First-principles data

| crystal | symmetry | method | remark | magnetic moment [μB per formula unit] |
|---|---|---|---|---|
| Cu2MgSiSe4 | Pmn21 | r²SCAN+rVV10 | - | 0.00 |
| Ta2Ru4SnGe | P-3m1 | r2SCAN meta-GGA | - | 0.00 |
| SbO2F | Pnma | r²SCAN+rVV10 | - | 0.00 |
| Pt3Hg2Ga | P6/mmm | r2SCAN meta-GGA | - | 0.00 |
| TaO | Pm-3m | r²SCAN+rVV10 | - | 0.00 |
| Ba3CaCuSi6O17 | Ama2 | r2SCAN meta-GGA | - | 1.00 |
| LiOsBr2F4 | I4/m | r2SCAN meta-GGA | - | 0.00 |
| PtNi2 | Cmcm | optB88-vdW | - | 1.71 |
| Zr5Ge3 | P6_3/mcm | revPBE+D3 | - | 0.00 |
| FeCd2Al3Ga3 | P-62m | DFT (PBEsol) | - | 0.45 |
| Y2ZnSe4 | P6_3mc | r2SCAN meta-GGA | - | 0.00 |
| Ni4MnC2P | I4/mcm | DFT (PBE) | another spin order may be lower | 2.78 |
| V4CrNi | P4/mmm | r2SCAN meta-GGA | - | 0.00 |
| LiBSe2 | I-42d | DFT (PBE) | - | 0.00 |
| ZnBe3Te4 | I-42m | HSE06 hybrid DFT | - | 0.00 |
| NH5FeP3O10 | C2/c | r²SCAN+U | - | 0.00 |
| Ta3C | P2_1/m | r2SCAN meta-GGA | - | 0.00 |
| YNi4Au3O12 | Im-3 | r²SCAN+U | - | 4.0 |
| CdMnSe2 | Cm | PBE0 | - | 0.00 |
| CaEu2Te3 | P-3m1 | r²SCAN+rVV10 | - | 14.00 |
| ZrTi2Fe3 | P4/mmm | r2SCAN meta-GGA | - | 2.10 |
| MgBeH4 | Pnma | HSEsol | - | 0.00 |
| Bi2Ta3S6 | P-62m | r2SCAN meta-GGA | - | 0.00 |
| BaNi3Co2O10 | C2/m | r²SCAN+U+rVV10 | - | 0.00 |
| AgSbI4 | Imma | r²SCAN+rVV10 | - | 0.00 |
| CuMnSb | I-4m2 | AM05 | - | 0.00 |
| WRuOs | Cmcm | r2SCAN meta-GGA | - | 0.00 |
| NaBiCu2O4 | P4/nmm | r²SCAN+U | - | 0.00 |
| Lu6In5TiO18 | Cm | r²SCANh | - | 0.00 |
| Li2MnF6 | P-3m1 | r2SCAN meta-GGA | - | 3.00 |
| ReWTe4 | P-3m1 | HSE06 hybrid DFT | another spin order may be lower | 1.00 |
| URh2Si2 | I4/mmm | AM05 | - | 0.00 |